Mg2HfO4 in No. 166 was studied in r2SCAN+rVV10, where its volume of the conventional unit cell (hexagonal axes) equals 231.4 Å³, its number of atoms in the cell equals 21 and its volume per atom equals 11.02 Å³.
Within PBEsol, Pd3Cd in No. 221 is found to have a volume of the conventional unit cell (4 atoms) of 61.77 Å³.
Within PET-OMat-S (machine-learned potential), Zn2SSe in No. 8 is found to have a volume of the conventional unit cell of 350.2 Å³ and a number of formula units Z of 4.
Within PBEsol+D3, In3AlN2P2 in No. 38 is found to have a volume of the conventional unit cell (16 atoms) of 298.5 Å³.
Within r²SCAN, Ca4CrN4 in No. 62 is found to have a volume of the conventional unit cell of 593.3 Å³ and a number of atoms in the cell of 36.
Hf4NbPtBi2 in No. 140 was studied in r²SCAN, where its volume of the conventional unit cell equals 673.0 Å³ and its number of atoms in the cell equals 32.
Within r²SCAN, Si5C3Ge2 in No. 156 is found to have a volume of the conventional unit cell of 139.7 Å³, a number of atoms in the cell of 10 and a volume per atom of 13.97 Å³.
Within PBEsol, TbCoAgB2 in No. 119 is found to have a volume of the conventional unit cell of 122.2 Å³, a number of formula units Z of 2 and a volume per atom of 12.22 Å³.
Within r²SCAN, VAgAl2 in No. 123 is found to have a volume of the conventional unit cell of 60.55 Å³ and a number of atoms in the cell of 4.
Within r2SCAN+rVV10, K2OsO2Cl4 in No. 139 is found to have a volume of the conventional unit cell of 404.8 Å³ and a number of formula units Z of 2.
ordered GaP0.5As0.5 in No. 156 was studied in MACE-MPA-0 (machine-learned potential), where its volume of the conventional unit cell (8 atoms) equals 178.5 Å³.
Within r2SCAN+U, Fe3(AsO4)2(OH)2 in No. 2 is found to have a volume of the conventional unit cell of 188.2 Å³ and a number of formula units Z of 1.
ThCr2Si2-type BaPd2As2 was studied in SevenNet-0 (machine-learned potential), where its volume of the conventional unit cell (10 atoms) equals 217.9 Å³.
Within r²SCAN, WP (tungsten phosphide) in No. 186 is found to have a volume of the conventional unit cell (4 atoms) of 65.41 Å³.
Within PBEsol, HfNi4Zn2Ge in No. 123 is found to have a volume of the conventional unit cell of 101.1 Å³ and a number of formula units Z of 1.
ZrO2 (zirconia) in No. 61 was studied in r²SCAN, where its volume of the conventional unit cell (Z = 8) equals 320.4 Å³ and its volume per atom equals 13.35 Å³.